First-principles data

[r2SCAN+rVV10] monoclinic BaUTe4 [C2/m]: DOS-weighted average of E − E_F over occupied Te 5s states = -10.83 eV, number of 5p electrons per tellurium atom in filled states = 4.5, DOS-weighted average of E − E_F over occupied Te 5p states = -2.44 eV
[r2SCAN+rVV10] monoclinic Ag2As2Se5 [C2/m]: DOS-weighted average of E − E_F over occupied Se 4p states = -3.01 eV
[r2SCAN+rVV10] rhombohedral La8Te4SeS3 [R-3m]: DOS-weighted average of E − E_F over occupied Te 5p states = -3.72 eV, number of 4p electrons per selenium atom in filled states = 4.4, DOS-weighted average of E − E_F over occupied Se 4p states = -4.58 eV, number of 3p electrons per sulfur atom in filled states = 4.4, DOS-weighted average of E − E_F over occupied S 3p states = -4.80 eV
[r2SCAN+rVV10] orthorhombic La4Bi2PS [Imma]: DOS-weighted average of E − E_F over occupied Bi 6p states = -1.94 eV, number of 3p electrons per phosphorus atom in filled states = 3.8, DOS-weighted average of E − E_F over occupied P 3p states = -2.58 eV, number of 3p electrons per sulfur atom in filled states = 4.6, DOS-weighted average of E − E_F over occupied S 3p states = -4.33 eV